Calculations on BaCuGa2Pd [P4/nmm, No. 129] with DFT (r2SCAN) yield an interband part of Im ε(ω) at a photon energy of 3 eV of 5.9 and an interband part of Im ε(ω) at a photon energy of 5 eV of 5.5.
With r²SCAN+rVV10, we obtain for CsF2PuSe [Cmcm, No. 63] a Pu magnetic moment of 4.20 Bohr magnetons and a Se magnetic moment of -0.08 Bohr magnetons.
Calculations on Al3NiRu [Cmmm, No. 65] (periodic 1/1 multilayer) with hybrid DFT (HSE06) yield a formation energy from the elements of -0.7 eV per atom.
With DFT (r2SCAN), we obtain for CoMn5S8 [F-43m, No. 216] a G of 19.9 GPa, a modulus of elasticity in tension of 54.6 GPa, a Poisson's ratio (μ) of 0.37, a mass density of 3.89 g cm⁻³, a bulk modulus of elasticity of 71.9 GPa and an elastic anisotropy (universal index) of 5.8.
Calculations on CaCuGa4 [Cmcm, No. 63] with r²SCAN with the coupling to phonons yield a Sommerfeld constant γ from r2SCAN of 6.11 mJ/(mol K²).
Calculations on Pm substituting for Y (Pm_{Y}) in Hf2O5Se2Y2 [I4/mmm, No. 139] (in the growth regime where the defect forms most readily) with r²SCAN with HSE06 band edges yield a formation energy at the VBM for charge state 0 of -0.03 eV.
Calculations on Bi2MoO6 [Pbca, No. 61] with DFT (r2SCAN) yield a formation energy from the elements of -1.7 eV per atom.
With r²SCANh, we obtain for Al5Cu12In6S24Tl [P1, No. 1] a volume of 20 Å^3/atom.
With DFT (r2SCAN), we obtain for LiPd4HgP [P4/mmm] a density of states at the Fermi energy including spin-orbit interaction of 0.24 per eV per atom.
Calculations on a randomly mixed alloy of Cu2SiSe2.688S0.312 [Cc, No. 9] with hybrid DFT (HSE06) yield a calculated E_gap with SO coupling of 1.47 eV and a calculated band gap bowing parameter of 0.27 eV.
With r²SCAN+U, we obtain for Mn3O6Pa [P1, No. 1] an E_above_hull of 86 meV atom⁻¹, a mass density of 6.60 g cm⁻³ and a formation energy E_f calculated with spin–orbit coupling (SOC) of -2.646 eV per atom.
Calculations on the (111) surface of monoclinic AlNbO4 [C2/m] (ending in O over NbO and Al, from the bulk band edges) with DFT (r2SCAN) yield a conduction band minimum below the vacuum level of 4.1 eV.
With r²SCAN+rVV10, we obtain for Pnma NiSi(001) on Pm-3m Ca3BiN(110) (remark: this method failed a lab check: work of separation) an ideal work of separation of 1.75 J/m².
With DFT (r2SCAN), we obtain for Ca2NSnY [P4/mmm, No. 123] a plasma frequency of 1.12 eV, a root-mean-square Fermi velocity of 5.84 ×10⁵ m/s, an electrical resistivity times electron MFP of 239 ×10⁻¹⁶ Ω m², a min. plasma freq. of 1.04 eV, a largest principal value of ωp of 1.16 eV and a ρλ along the most favorable axis of 220 ×10⁻¹⁶ Ω m².
Calculations on Cl8PbPu2 [C2/m, No. 12] with r²SCAN+rVV10 yield a volume of 30 Å^3/atom.
Calculations on hexagonal Laves phase Al2Zr(10-11) surface (terminated by a half-occupied layer of Al over 2 Al) with DFT (r2SCAN) yield a displacement of surface aluminum atoms away from the middle of the slab of -0.24 angstrom.